Compound & Symmetry & Functional & Calculated lowest direct bandgap [eV] & Calculated band gap in the presence of spin-orbit coupling [eV] & Calculated direct gap E$_g$,dir with spin-orbit coupling included [eV] \\
\hline
Cs2ZrI5Br & I4mm & HSE06 hybrid DFT & 2.61 & 2.31 & 2.33 \\